Simulation summary

[HSEsol+SOC] rhombohedral Al3PtTa2 (R-3m): unit-cell volume (hexagonal axes) = 272.3 Å³, number of formula units Z = 3
[r2SCAN+rVV10] orthorhombic Zn4CdSe4S (Imm2): unit-cell volume = 458.4 Å³, number of atoms in the cell = 20
[DFT-PBEsol] tetragonal NiFe3Cu4 (P-4m2): unit-cell volume = 89.43 Å³, number of atoms in the cell = 8
[rev-vdW-DF2] rhombohedral GeTe: unit-cell volume (hexagonal axes, Z = 3) = 165.5 Å³, volume per atom = 27.58 Å³
[DFT (r2SCAN)] rhombohedral ZrLa2CaO6 (R-3): unit-cell volume (hexagonal axes, 30 atoms) = 446.1 Å³
[DFT (r2SCAN)] orthorhombic NaBiC2O6 (I222): unit-cell volume (Z = 4) = 692.4 Å³
[DFT (r2SCAN)] monoclinic NbHf2O6 (P21/c): unit-cell volume = 442.4 Å³, number of atoms in the cell = 36, volume per atom = 12.29 Å³
[r2SCAN+SOC] tetragonal CdBeGe2As4 (I-4): unit-cell volume = 358.9 Å³, number of atoms in the cell = 16
[PET-MAD-S 1.6 (machine-learned potential)] orthorhombic AgNa4I5 (Immm): unit-cell volume = 639.4 Å³, number of formula units Z = 2
[PET-OMat-S (machine-learned potential)] Ca6AuSb2 (P-62m): unit-cell volume (9 atoms) = 277.9 Å³
[DFT (r2SCAN)] trigonal Co2N (P-31m): unit-cell volume (Z = 3) = 81.36 Å³
[r2SCAN+U] monoclinic MgLi2F4 (C2/m): unit-cell volume = 274.7 Å³, number of formula units Z = 4
[DFT-PBEsol] orthorhombic Rb2P5N (Fmmm): unit-cell volume = 971.1 Å³, number of atoms in the cell = 32
[SevenNet-0 (machine-learned potential)] tetragonal AuScF4 (P4/mmm): unit-cell volume = 82.35 Å³, number of formula units Z = 1, volume per atom = 13.73 Å³
[DFT (r2SCAN)] Ni2(SeO3)ClF (P212121): unit-cell volume (32 atoms) = 425.0 Å³
[DFT (r2SCAN)] trigonal Cu3YP2 (P-3m1): unit-cell volume = 89.34 Å³, number of atoms in the cell = 6